Computed values

## Ga2B2O5 in C2/c
HSE06 hybrid DFT results
calculated direct gap E_g^dir: 5.40 eV
calculated band gap with SOC: 5.21 eV
ρ_calc: 3.24 g cm⁻³
ΔE vs. competing phases: 38 meV atom⁻¹

## titanium orthosilicate in F-43m
r2SCAN meta-GGA results
bulk modulus: 121 GPa

## W3Ru in Pm-3n
r2SCAN meta-GGA results
V_zz at the W nucleus: -1.06 ×10²¹ V/m²
W-site field-gradient asymmetry parameter: 0.00
V_zz at the Ru nucleus: 0.00 ×10²¹ V/m²

## GdZnGe in P63/mmc
r2SCAN meta-GGA results
volume: 20.6 Å³/atom

## KLaSn2O6 in P4/mmm, +1.2% uniaxial strain along [100]
DFT (PBEsol) results
energy relative to the unstrained structure: 1.360 meV atom⁻¹
uniaxial normal stress (compression negative): 2.915 GPa

## a-Tb0.7P0.3O1.1N0.47 on GaN
r2SCAN with hybrid band edges results
remark: a learned potential made the glass; 4f levels left out
valence-edge offset (hole barrier): -0.412 eV

## Y5SeS4 in I4/m
r2SCAN meta-GGA results
volume: 21.6 Å³/atom

## HgCd2SeS2(310) surface in Cmc21, terminated by HgCd2SeS2 over HgCd2SeS2, from the bulk band edges
HSE06 hybrid DFT results
surface ionisation energy: 6.39 eV

## Sr2La3CuFe4O15 in R-3m
r2SCAN+U results
Fe–O nearest-neighbor distance: 1.92 Å
Cu–O nearest-neighbor distance: 1.95 Å
La–O nearest-neighbor distance: 2.66 Å
Sr–O nearest-neighbor distance: 2.74 Å

## C4H10F4SiS2 in P21/c
rVV10 results
softest optical mode frequency at q = 0 (negative if unstable): 13.14 cm-1

## Ag0.1Cu0.9GaO2 in R-3m, random alloy
HSE06 hybrid DFT results
calculated band gap with SOC: 2.36 eV
calculated minimum direct band gap over the sampled k-points: 3.72 eV
calculated band gap bowing parameter: 0.52 eV

## Tb2Mg3Ni2 in Cmmm
r2SCAN meta-GGA results
clean-limit λ_L (r2SCAN, SOC-corrected where applicable): 54 nm
r2SCAN superconducting coherence length in the clean limit, including any spin-orbit correction: 1724 nm
electron–phonon coupling constant times mean square phonon energy (r2SCAN, including any spin–orbit correction): 102 meV²
ω_log (r2SCAN, with any SOC correction): 12.6 meV
thermodynamic critical field H_c at 0 K: 3 mT

## CaBeB2O5 in P21/c
r2SCAN meta-GGA results
Frohlich constant for electrons: 3.33
e⁻ polaron binding energy: 249 meV
electron polaron effective mass: 1.9 m_e
average LO phonon energy: 71 meV

## Y2Pd5Zn2In in P4/mbm
r2SCAN meta-GGA results
DOS at E_F: 0.45 per eV per atom

## Ca5Pd2In in I4/mcm
r2SCAN meta-GGA results
Ca 3d PDOS at E_F (states/eV/Ca atom): 0.21
Pd 4d PDOS at E_F (states/eV/Pd atom): 0.043
In 5s PDOS at E_F (states/eV/In atom): 0.028
In 5p PDOS at E_F (states/eV/In atom): 0.29

## Zr2RuPd in P4/mmm
r2SCAN meta-GGA results
unscreened plasma frequency: 5.22 eV
r.m.s. Fermi speed: 4.87 ×10⁵ m/s
ρ·λ: 9.25 ×10⁻¹⁶ Ω m²
lowest plasma frequency ω_p: 4.92 eV
ħω_p (max): 5.78 eV
ρλ product along the best axis: 7.79 ×10⁻¹⁶ Ω m²

## LaY2Pd2AgIn3 in Amm2
r2SCAN meta-GGA results
DOS at E_F: 0.57 per eV per atom

## K3TaS4 in Pnma
r2SCAN+rVV10 results
electron mass parallel to the a-axis: 2.0 m_e
electron effective mass along the c axis: 2.7 m_e
m_e* along b: 3.6 m_e

## CsNaHgTe2 in I-4m2
HISS+SOC results
calculated band gap: 1.13 eV

## C8H20Cu3N2O14P4 in P-1
r2SCAN+rVV10 results
elastic stiffness C24: 9.6 GPa
elastic stiffness C25: -12.1 GPa
elastic stiffness C26: -13.7 GPa
elastic stiffness C34: 6.6 GPa
elastic stiffness C35: -4.2 GPa
elastic stiffness C36: -5.1 GPa

## tetragonal thallium indium ditelluride in I4/mcm, at 1.5 gigapascals
TASK results
calculated band gap: 1.17 eV
experiment: TlInTe2 (I4/mcm) at ambient pressure: band gap 0.86 eV (indirect)

## NdIr2Ge2 in P4/nmm
HISS results
calculated band gap: 0.00 eV

## MgNiRh2N in P4/mmm
r2SCAN meta-GGA results
magnetic moment per atom: 0.06 μB/atom

## Tl9YSe6 in I4/m
r2SCAN+rVV10 results
V_zz at the Y nucleus: -3.53 ×10²¹ V/m²
Y-site field-gradient asymmetry parameter: 0.00

## Sr2AuSb in Fm-3m, (110) surface, 13.7 Å film
HSE06 hybrid DFT results
calculated band gap: 0.54 eV

## Gd7YO12 in I212121
r2SCAN meta-GGA results
shear modulus: 59.6 GPa
elastic modulus (E): 157 GPa
ν: 0.32
ρ_calc: 7.33 g cm⁻³
bulk modulus of elasticity: 143 GPa
universal elastic anisotropy index: 0.12

## C7H9N in C2/c
r2SCAN+rVV10 results
C–H nearest-neighbor distance: 1.09 Å
C–N nearest-neighbor distance: 1.33 Å
distance between nearest carbon atoms: 1.39 Å

## β-BeO2H2(001) grown on hexagonal CuI(10-10)
r2SCAN+rVV10 results
ideal work of separation: 0.143 J/m²
minimum atom–atom distance between film and substrate: 2.10 Å
interface dipole: -0.779 eV

## TiMo in Pm-3m, double counting: fixed, kelvin: 600
PBEsol+DMFT at 600 K with a fixed double counting results
minimum of the magnetic-ion character at the VBM and at the CBM (DMFT, 0 if gapless or if the gap is set by a wide band): 0.00 %

## hcp zinc
MS2 results
orientation-averaged shear modulus G: 47.3 GPa
isotropic Young's modulus: 120 GPa
Poisson coefficient ν in the isotropic approximation: 0.270
stiffness matrix element C11: 220 GPa
stiffness matrix element C12: 60.4 GPa
experiment: shear modulus 36 GPa (hcp, polycrystal), Young's modulus 100 GPa (hcp), Poisson's ratio 0.249 (A3), C11 161 GPa (hexagonal, single crystal, 298 K, adiabatic), C12 34.2 GPa (single crystal, 298 K, adiabatic)

## Sr2AuGa4Ge3 in P-4m2
r2SCAN meta-GGA results
mean Bader atomic volume of strontium: 19.5 Å3
mean Bader atomic volume of gold: 27.2 Å3
mean Bader atomic volume of gallium: 19.1 Å3
mean Bader atomic volume of germanium: 24.7 Å3

## FeIr in I41/amd
r2SCAN meta-GGA results
number of 3d electrons per iron atom in filled states: 6.6
barycentre of the filled part of the Fe 3d band referenced to the Fermi energy: -3.36 eV
number of 5d electrons per iridium atom in filled states: 8.0
barycentre of the filled part of the Ir 5d band referenced to the Fermi energy: -3.56 eV